TiWRe2 (R-3m), gap: HSE06, wavelength: 413, period: 100, width: 30, height: 150 | Meep, on r²SCAN | wire-grid extinction ratio at 413 nm: 45.4 dB | wire-grid transmittance at 413 nm: 67 %